Simulation summary

Calculations on LiCe2Ag3S6 (C2/m) with r2SCAN yield a computed E<sub>gap</sub> of 0.58 eV.

With HSE06, we obtain for hexagonal W<sub>5</sub>N<sub>6</sub> (P6<sub>3</sub>/mcm, No. 193) a computed band-gap energy (incl. SOC) of 0.00 eV.

Calculations on rhombohedral NiPt<sub>2</sub>Ge<sub>4</sub> (R-3m, No. 166) with r2SCAN (remark: metallic, and in good metals electrons carry most of the heat) yield a bulk modulus divided by modulus of rigidity of 3.43, a longitudinal wave velocity of 4.30 km/s, a transverse elastic wave velocity v<sub>t</sub> of 1.97 km/s, a Debye sound velocity v<sub>D</sub> of 2.22 km/s, a Debye temperature (Θ<sub>D</sub>) of 259 K and an amorphous limit of the lattice thermal conductivity of 0.70 W/m·K.

With HSE06, we obtain for a randomly mixed alloy of Cu<sub>1.917</sub>Ag<sub>1.083</sub>PSe<sub>4</sub> (Pmn2<sub>1</sub>, No. 31) a computed band-gap energy (incl. SOC) of 1.12 eV.

Calculations on orthorhombic LaCrSe<sub>3</sub> (Pnma, No. 62) with r2SCAN yield a formation energy of -1.60 eV per atom.

Calculations on monoclinic Pd<sub>2</sub>Cu<sub>5</sub>Ag<sub>2</sub> (C2/m, No. 12) with r2SCAN yield a plasma frequency of 6.29 eV, an rms band velocity at the Fermi level of 8.56 ×10⁵ m/s, a product of resistivity and mean free path of 11.2 ×10⁻¹⁶ Ω m², a smallest principal plasma frequency of 5.77 eV, a largest intraband plasma frequency of 6.60 eV and a ρλ along the most favorable axis of 10.5 ×10⁻¹⁶ Ω m².

Calculations on tetragonal Rb<sub>2</sub>NaCmF<sub>6</sub> (I4/m, No. 87) with r2SCAN yield a number of electrons in occupied 2p states per F atom of 5.7 and a mean energy of the filled fluorine 2p states measured from the valence band edge of -3.34 eV.

With r²SCAN+U, we obtain for the orthorhombic YMnAlO<sub>5</sub> (010) surface (Pbam, No. 55) (terminated by a half-occupied layer of Y, with a half-occupied layer of O, a half-occupied layer of O, a half-occupied layer of Y and Al beneath, from the bulk band edges) a surface ionization potential (IP) of 5.84 eV.

With r2SCAN, we obtain for tetragonal LaTi<sub>2</sub>Ir<sub>2</sub> (I4/mmm, No. 139) an interband contribution to ε<sub>2</sub> at 3 eV of 15 and an interband contribution to ε<sub>2</sub> at 5 eV of 13.

Calculations on tetragonal ordered Hf<sub>0.5</sub>Ti<sub>0.5</sub>In (P4/mmm, No. 123) with r2SCAN yield a K<sub>0</sub> of 101 GPa.

With r²SCAN+rVV10, we obtain for monoclinic FrGaS<sub>2</sub> (C2/c, No. 15) a Bader volume averaged over Fr sites of 43.0 Å3, a Bader volume averaged over Ga sites of 12.2 Å3 and a Bader volume averaged over S sites of 34.8 Å3.

With r²SCAN+rVV10, we obtain for monoclinic lithium thioethoxide (P2<sub>1</sub>/c, No. 14) a mean on-site force constant Φ<sub>ii</sub> of Li of 62 N/m, a mean on-site force constant Φ<sub>ii</sub> of C of 616 N/m, a mean on-site force constant Φ<sub>ii</sub> of H of 213 N/m and a mean on-site force constant Φ<sub>ii</sub> of S of 301 N/m.

With r2SCAN, we obtain for Sb-121 Mossbauer data on monoclinic Sr<sub>2</sub>ScSbO<sub>6</sub> (P2<sub>1</sub>/c, No. 14) a δ<sub>IS</sub> (Sb, rel. to InSb) of 8.62 mm/s, an e²qQ for Sb of -0.21 mm/s, a V<sub>zz</sub> at the Sb nucleus of 0.48 ×10²¹ V/m² and an asymmetry parameter of the electric field gradient at Sb of 0.44.

Calculations on calcite-type nickelous carbonate with B3LYP yield a computed minimum vertical gap between the valence and conduction bands of 5.19 eV, a crystallographic density D<sub>x</sub> of 4.25 g/cc and a formation energy with respect to competing phases of -104 meV atom⁻¹. When it is measured, the density is 4.3886 g/cm³ (X-ray density).

With r2SCAN, we obtain for tetragonal K<sub>2</sub>ScSi<sub>4</sub>O<sub>10</sub>F (I4/m, No. 87) (temp. 300 K) a constant-volume volumetric heat capacity ρc_v of 1.97 MJ/(m³ K).

Calculations on cubic Rb<sub>2</sub>MnGeBr<sub>6</sub> (Fm-3m, No. 225) with HSE06 yield a computed E<sub>gap</sub> of 2.76 eV.

With r²SCAN+rVV10 with HSE06 band edges, we obtain for a Fmmm Cs<sub>2</sub>P<sub>3</sub>(001)/P6<sub>3</sub>mc GaN(10-10) stack a barrier height for holes going from the film to the substrate of 2.94 eV and a barrier height for electrons going from the substrate to the film of 1.13 eV.

Calculations on monoclinic Y<sub>4</sub>AsPS<sub>2</sub> (P2/m, No. 10) with r2SCAN yield a hyperbolic bandwidth of 0.00 eV and a mean imaginary dielectric constant ε₂ due to interband transitions at wavelengths of 800 to 2500 nm of 1.8.

With r²SCAN+U shifted to the HSE06 gap, we obtain for trigonal LiAgMnCl<sub>6</sub> (P-31c, No. 163) a real part of the refractive index at 589 nm with the electric field perpendicular to c of 1.53 and a refractive index at 589 nm for light polarized along c of 1.07.

Calculations on orthorhombic TiV<sub>2</sub>Ga<sub>3</sub> (Cmmm, No. 65) (+2.4% strain applied along the [010] axis) with PET-OMAD-S (machine-learned potential) yield a softest optical mode frequency at q = 0 (negative if unstable) of 164.1 cm-1.

Calculations on triclinic sodium orthogermanate (P-1, No. 2) with HSE06 yield a computed minimum vertical gap between the valence and conduction bands of 4.75 eV and a computed band-gap energy (incl. SOC) of 4.66 eV.

With MACE-MPA-0 (machine-learned potential), we obtain for tetragonal CaZn<sub>2</sub>Al<sub>2</sub> (I4/mmm, No. 139) a K<sub>0</sub> of 58 GPa.

With HSE06, we obtain for monoclinic ordered Ga<sub>0.4</sub>Al<sub>0.6</sub>P (Cm, No. 8) (-1.5% strain applied along the [100] axis) a computed E<sub>gap</sub> of 2.14 eV.

Calculations on a Li dopant on a B site in h-boron nitride (P6<sub>3</sub>/mmc, No. 194) with HSE06 yield a (0/-) acceptor level above the valence band of 2.53 eV, a (0/-) acceptor level below the conduction band of 2.99 eV, a (-/2-) double acceptor level above the valence band of 3.50 eV and a (-/2-) double acceptor level below the conduction band of 2.02 eV.

With r2SCAN, we obtain for Ti3Rh2Au3 (P-62m) a volume-normalised absorption cross-section of a small spherical particle in water over 400–700 nm of 12 μm²/μm³ and a volume-normalised absorption cross-section of a small spherical particle in water over 700–1350 nm of 4.1 μm²/μm³.

Calculations on tetragonal Sr<sub>2</sub>IrAu<sub>3</sub>Ga<sub>4</sub> (P-4m2, No. 115) with r2SCAN yield an interband contribution to ε<sub>2</sub> at 0.5 eV of 87, an interband contribution to ε<sub>2</sub> at 0.75 eV of 55, an interband contribution to ε<sub>2</sub> at 1 eV of 48, an interband contribution to ε<sub>2</sub> at 1.25 eV of 32, an interband contribution to ε<sub>2</sub> at 1.5 eV of 26 and an interband contribution to ε<sub>2</sub> at 2 eV of 14.

With HSE06+SOC, we obtain for electrons in BaSrMgAsP (Cmc21) a S at carrier concentration 1e+18 cm⁻³ and T = 900 K of -545 μV K⁻¹, a S at carrier concentration 1e+19 cm⁻³ and T = 900 K of -349 μV K⁻¹, a S at carrier concentration 1e+20 cm⁻³ and T = 900 K of -172 μV K⁻¹ and a S at carrier concentration 1e+21 cm⁻³ and T = 900 K of -88 μV K⁻¹.

Calculations on the tetragonal RhCo<sub>8</sub> (100) surface (I4/mmm, No. 139) (7.5 Å thick) with r2SCAN yield a net magnetic moment μ of 1.78 μB/atom.

Calculations on Cu4CoGe2S7 (C2) with r2SCAN yield an elastic tensor component C<sub>46</sub> of -1.8 GPa.

With HSE06+D3(BJ), we obtain for As4SO7 (P-1) a computed direct band gap of 4.384 eV.

Calculations on trigonal LiMgInBr<sub>6</sub> (P-31c, No. 163) with r²SCAN+rVV10 yield a cell volume per atom of 26.7 Å³ per atom.

Calculations on the triclinic C<sub>18</sub>H<sub>20</sub>CuN<sub>4</sub>O<sub>6</sub> (010) surface (P-1, No. 2) (H-terminated, with O (out of COH), N, H, C, CH (out of COH), CH, C and C beneath) with r²SCAN+rVV10 yield a sphere-integrated magnetic moment of the topmost copper atoms of 0.64 μ_B.